Calculated properties

Formula	Space group	Theory	Result
LuNbO4	P21	PBEsol	unit-cell volume (12 atoms) 138.1 Å³; volume per atom 11.51 Å³
CrVO5	Cc	r²SCAN+U	volume of the conventional unit cell 276.9 Å³; number of atoms in the cell 28